Computed values

[r2SCAN meta-GGA] orthorhombic CoMg2BaH8 [Pmmm, #47]: unit-cell volume = 129.4 Å³, number of atoms in the cell = 12
[r2SCAN meta-GGA] Hf2Bi [I4/mmm]: cell volume V = 281.5 Å³, number of atoms in the cell = 12
[r2SCAN meta-GGA] monoclinic AgPd4Mn [C2/m, #12]: unit cell volume = 367.0 Å³, number of formula units Z = 4
[r2SCAN+rVV10] triclinic Ag2HgC4N4 [P1, #1]: volume of the unit cell = 186.3 Å³, number of formula units Z = 1
[DFT (PBEsol)] monoclinic CoFe3B4 [Pm, #6]: cell volume (Z = 1) = 61.48 Å³, volume per atom = 7.686 Å³
[HSE06 hybrid DFT] monoclinic TiRb4O4 [C2/c, #15]: unit cell volume = 792.4 Å³, number of atoms in the cell = 36
[MS2] triclinic WOF4 (tungsten oxytetrafluoride) [P-1, #2]: unit cell volume = 392.4 Å³, number of atoms in the cell = 24
[r2SCAN meta-GGA] antiperovskite SnFe3N: unit-cell volume (5 atoms) = 59.95 Å³
[revTPSS] trigonal ZnBa2H6 [P-3m1, #164]: conventional cell volume = 117.6 Å³, number of atoms in the cell = 9
[r2SCAN meta-GGA] tetragonal Zr3Hf2C2N3 [I4/mmm, #139]: volume of the conventional unit cell = 244.8 Å³, number of formula units Z = 2
[r2SCAN meta-GGA] tetragonal Ag4Sc3La [P4/mmm, #123]: cell volume V = 175.2 Å³, number of atoms in the cell = 8, volume per atom = 21.90 Å³
[DFT (PBEsol)] monoclinic NiPd2PtGe4 [Pm, #6]: conventional cell volume (Z = 1) = 122.0 Å³